Calculated properties

Sc₂Co₃Cu₂Au₂ in Fmm2 / r²SCAN (remark: doubtful: the cell and its end members may not have kept one structure) / formation energy referenced to the Fmmm phases of Sc₂Co₃Cu₄ and Sc₂Co₃Au₄ -39.83 meV per atom